DFT results

Crystal & Symmetry & Theory & Remark & Result \\
\hline
Zn2PCl & P-3m1 & HSE & - & total magnetic moment per formula unit 0.00 μB \\
Co2NiGe2 & Pmma & revTPSS & the magnetic order is undecided & magnetic moment 0.37 μB/formula unit \\